DFT results

| compound | symmetry | theory | result |
|---|---|---|---|
| GaTiSb | No. 129 | DFT (PBEsol) | cell volume (6 atoms) 112.0 Å³; volume per atom 18.67 Å³ |
| Nb5TiN6 | No. 65 | SCAN | unit cell volume 258.2 Å³; number of formula units Z 2 |
| In2AuZr2 | No. 55 | DFT (r2SCAN) | unit cell volume 843.6 Å³; number of atoms in the cell 40 |
| MnTl2CsI8 | No. 10 | r2SCAN+U+rVV10 | volume of the conventional unit cell 454.3 Å³; number of atoms in the cell 12; volume per atom 37.86 Å³ |
| NiCa4 | No. 221 | hybrid DFT (HSE06) | conventional cell volume (Z = 1) 177.0 Å³ |
| MgZrSi2O7 | C2 | DFT (PBEsol) | conventional cell volume (22 atoms) 252.9 Å³ |
| Sr2NF | No. 166 | r2SCAN+rVV10 | cell volume (hexagonal axes, Z = 3) 222.4 Å³ |
| TaSi4C5 | No. 156 | GFN1-xTB (tight binding) | unit cell volume 117.9 Å³; number of atoms in the cell 10 |
| Pb7O7BBr3 | No. 15 | rVV10 | cell volume V 3181 Å³; number of formula units Z 8 |
| In2YNaBr6 | No. 146 | DFT (LDA) | conventional cell volume (hexagonal axes, 30 atoms) 920.5 Å³ |
| CuAl | No. 166 | DFT (PBEsol) | unit cell volume (hexagonal axes, 6 atoms) 79.94 Å³ |
| K2Mo3O10 | C2/c | r2SCAN+rVV10 | unit cell volume (Z = 4) 939.6 Å³ |
| Pt2GeSi | No. 31 | DFT (PBE) | conventional cell volume (8 atoms) 129.0 Å³; volume per atom 16.12 Å³ |
| SiO2 | No. 15 | PBE+D3 | volume of the conventional unit cell 343.0 Å³; number of atoms in the cell 24 |
| Sr2ThHfO6 | R3 | PBE0 | unit cell volume (hexagonal axes) 465.0 Å³; number of formula units Z 3 |
| NiLaGe3 | No. 107 | PET-OMat-S (machine-learned potential) | cell volume (10 atoms) 191.2 Å³ |
| Al2GaIn3Sb6 | No. 115 | DFT (PBEsol) | unit-cell volume (12 atoms) 379.8 Å³; volume per atom 31.65 Å³ |
| half-Heusler BiNiZr | - | HISS | volume of the unit cell 237.2 Å³; number of atoms in the cell 12 |
| BiZnCl | No. 63 | r2SCAN+D3(BJ)-ATM | conventional cell volume (Z = 4) 338.0 Å³; volume per atom 28.17 Å³ |
| RuCaSr2O6 | No. 87 | DFT (PBEsol) | unit cell volume 267.7 Å³; number of atoms in the cell 20; volume per atom 13.38 Å³ |
| BiIn2CuSe2 | No. 119 | hybrid DFT (HSE06) | volume of the conventional unit cell (Z = 2) 348.3 Å³ |
| ZnCu2GeTe4 | No. 121 | DFT (r2SCAN) | unit cell volume (16 atoms) 435.2 Å³; volume per atom 27.20 Å³ |
| HfBa2OF6 | No. 63 | DFT (r2SCAN) | cell volume V 609.6 Å³; number of formula units Z 4 |
| ScGaIn4N6 | No. 25 | DFT (PBEsol) | volume of the conventional unit cell 173.6 Å³; number of atoms in the cell 12; volume per atom 14.46 Å³ |